When AlCrSe3 (P21/m) is calculated with r2SCAN+rVV10, the antiferromagnetic-to-paramagnetic transition temperature is 69 K, the magnetic ordering temperature in the mean-field approximation is 164 K, the θCW is 128 K, the magnon bandwidth W is 47 meV and the largest spin-wave velocity is 4.6 km s⁻¹.